Calculated properties

Formula	Space group	Theory	Result
AlIn2Si3C3N3	P31m	DFT-PBEsol	unit-cell volume (Z = 1) 141.5 Å³
TaNb3P4	Pmm2	MACE-MPA-0 (machine-learned potential)	unit-cell volume 124.1 Å³; number of formula units Z 1